| Crystal | Symmetry | System | Functional | Result |
|---|---|---|---|---|
| Ru$_3$W | No. 187 | temperature: 600 K | r²SCAN | median v$_g$ of heat-carrying phonons along the κ$_{max}$ direction 1.7 km s⁻¹; median lifetime of heat-carrying phonons along the direction of highest thermal conductivity 5.8 ps |
| AlW | No. 129 | (101) face, 11.3 Å thick | GGA-PBEsol | DOS within ~0.2 eV of E$_F$ 0.462 states/eV per atom |
| CsH$_2$PO$_4$ | No. 4 | - | r²SCAN | elastic tensor component C$_{11}$ 82.0 GPa; elastic tensor component C$_{12}$ 12.7 GPa; elastic tensor component C$_{13}$ 9.7 GPa; elastic tensor component C$_{22}$ 32.7 GPa; elastic tensor component C$_{23}$ 14.1 GPa; elastic tensor component C$_{33}$ 34.4 GPa |
| PaY$_2$Cs$_2$Se$_6$ | No. 12 | - | r²SCAN+rVV10 | net magnetization 0.1 Bohr magnetons per atom |
| Co$_2$ZrY | No. 123 | - | PBEsol+DMFT | max. long-lived d moment (PM state) 0.464 μ_B; maximum short-time (τ = 0) d-shell moment 1.503 μ_B |
| fcc copper(100)/orthorhombic disilicon dinitride oxide (110) junction | - | - | r²SCAN+rVV10 | smallest cross-interface atomic separation 2.02 Å; interfacial dipole energy -0.56 eV |
| Al$_2$Cu$_2$Ba | No. 139 | - | r²SCAN | DOS at E$_F$ 0.49 per eV per atom |
| calcite-type NaNO$_3$ | - | - | r²SCAN | highest LO frequency of the IR-active modes 1487 1/cm |
| InRu$_5$Y$_2$Si$_2$ | No. 127 | - | r²SCAN | E$_{form}$ -0.6 eV atom⁻¹ |
| MoO$_3$ | No. 7 | temperature: 600 K | r²SCAN | lattice contribution to the thermal conductivity parallel to a 2.4 W m-1 K-1; lattice contribution to the b-axis thermal conductivity 2.8 W m-1 K-1; κ$_{ph}$ ∥ c 2.8 W m-1 K-1 |
| RhZnF$_6$ | No. 163 | - | r²SCAN | energy above the convex hull 6 meV atom⁻¹; cohesive energy 3.56 eV atom⁻¹; theoretical density 4.87 g cm⁻³ |
| Au$_2$RbPS$_4$ | No. 23 | - | GGA-PBEsol | bulk elastic modulus 18 GPa |